First-principles data

| crystal | space group | case | theory | remark | result |
|---|---|---|---|---|---|
| Cu2V5Ta5 | Pmma | m/n superlattice, m = 2, n = 2 | HSE06 | - | DOS within ~0.4 eV of EF 0.854 states/eV per atom |
| Y6Ru4ZnCd | P4/mmm | -2.25% uniaxial strain along [001] | GGA-PBEsol | - | DOS within ~0.4 eV of EF 0.625 states/eV per atom; uniaxial stress (tension positive) -1.812 GPa |
| HfNb3O8 | Pmmm | [100] axis strained by +2%, remaining dimensions unchanged | vdW-DF-cx | - | DOS within ~0.4 eV of EF 0.511 states/eV per atom |
| EuC2 | I4/mmm | neutral O interstitial (O_i), 24 atoms per supercell | GGA-PBEsol | - | DOS within ~0.4 eV of EF 2.100 states/eV per atom; near-EF spin polarization 93.41 %; total spin magnetic moment of the cell 54.01 μ_B; maximum local spin moment 6.505 μ_B |
| IrCaSr2 | Pnma | Co dopant on an Ir site (Co_Ir), sublattice concentration 1/8 | HISS | - | DOS within ~0.4 eV of EF 0.453 states/eV per atom |
| GaMnMo4Se8 | F-43m | -3% biaxial strain in (111), no Poisson relaxation | GGA-PBEsol | - | DOS within ~0.4 eV of EF 0.455 states/eV per atom; near-EF spin polarization -61.82 %; maximum local spin moment 2.382 μ_B; strain energy 26.05 meV per atom; half-trace of the in-plane stress tensor (compression negative) -7.494 GPa |
| La2MnPt3As4 | P-4m2 | neutral As vacancy (site 3 of 3), 30-atom cell | HSE06 | not the ground state | DOS within ~0.4 eV of EF 0.277 states/eV per atom; near-EF spin polarization -1.55 %; total spin magnetic moment of the cell 13.99 μ_B; maximum local spin moment 4.410 μ_B |
| Mn2WReTa4 | Pmm2 | - | HSE06 | - | DOS within ~0.4 eV of EF 0.345 states/eV per atom |
| La2Ir3NiP4 | P-4m2 | - | r²SCAN | - | DOS within ~0.4 eV of EF 0.535 states/eV per atom |
| Sn3Y5N8 | R-3m | - | r²SCAN | - | DOS within ~0.4 eV of EF 0.427 states/eV per atom |
| CrNi3 | P63/mmc | neutral Ni vacancy, 24-atom cell | GGA-PBEsol | - | DOS within ~0.4 eV of EF 1.272 states/eV per atom; total spin magnetic moment of the cell 0.022 μ_B; maximum local spin moment 1.827 μ_B |
| SnHfTe4 | P3m1 | - | r²SCAN | - | DOS within ~0.4 eV of EF 0.269 states/eV per atom |
| Sc3YGe4 | Cm | - | r2SCAN+SOC | - | DOS within ~0.4 eV of EF 0.479 states/eV per atom; excess enthalpy over a mechanical mixture of Cmcm ScGe and Cmcm YGe 25.79 meV per atom |
| LaPd2GeSb | Cmme | - | r²SCAN | - | DOS within ~0.4 eV of EF 0.413 states/eV per atom |
| Cu7MgS5Se3 | P3m1 | - | GGA-PBEsol | - | DOS within ~0.4 eV of EF 0.745 states/eV per atom |
| Bi3In3Se7S | R3m | - | LAK | - | DOS within ~0.4 eV of EF 0.244 states/eV per atom |